Computed values

Calculations on Be₆BN₄ (P3̄m1) with r²SCAN yield a unit cell volume of 149.6 Å³ and a number of formula units Z of 2.
Calculations on Ni₃RuTaTi (R3m) with HSE yield a conventional cell volume (hexagonal axes) of 236.7 Å³ and a number of atoms in the cell of 18.